DFT results

Task: estimate the BEEF-vdW against the same structure result for CaBeGe (No. 129) (compare: structure).
Answer: ΔE(BEEF-vdW) vs. the trial's reported lower-lying structure 48 meV per atom